Computed values

ordered Hf0.5Zr0.5IrCoTl (P-4m2) by PBEsol+DMFT => electronic heat capacity coefficient γ 28.324 mJ/(mol K²)
CrMn2Al (P4/mmm), (110) surface, 6.0 Å slab by PBEsol+DMFT => electronic heat capacity coefficient γ 36.832 mJ/(mol K²)